## SrZn2MoN4 (Pna21)
r²SCAN results
energy of formation: -0.52 eV/atom

## Sr2OTe (P4/nmm)
AM05 results
remark: doubtful: it includes the strain energy of another functional's geometry
energy of formation: -2.21 eV/atom